Simulation summary

dolomite-type LuCr(BO3)2, double counting: following, kelvin: 600 by PBEsol+DMFT at 600 K → site-averaged persistent magnetic moment μ_Cr in DMFT 3.0 μ_B